DFT results

| compound | symmetry | method | reflectivity (450 nm) [%] | reflectivity (550 nm) [%] | reflectivity (633 nm) [%] | reflectivity (650 nm) [%] |
|---|---|---|---|---|---|---|
| GaZn<sub>2</sub>Hf<sub>2</sub> | Cmmm | DFT (r2SCAN) | 48 | 50 | 52 | 52 |
| Hf4MoGe3 | I4/mcm | DFT (r2SCAN) | 43 | 46 | 48 | 49 |